According to SevenNet-l3i5 (machine-learned potential), Al5 As1 In1 Sb5 (P3m1, No. 156) has a bulk modulus of 48 GPa.
According to PBEsol, O4 Rh1 Ta1 (I41md, No. 109) has a change of the gap with temperature near 300 K at a fixed lattice of -0.484 meV/K, an electronic permittivity in PBEsol of 9.30, a static permittivity in PBEsol of 26.0 and a mean energy of the polar phonons in PBEsol of 47 meV.
At the r²SCAN level, Cr2 Ge1 O6 (210) (P42/mnm, No. 136) shows a surface energy of 1.23 J/m².
At the r²SCAN level, As2 Pd3 Rh1 (Ibam, No. 72) shows a width of hyperbolic range of 0.00 eV and a mean interband ε2 from 800 to 2500 nm of 24.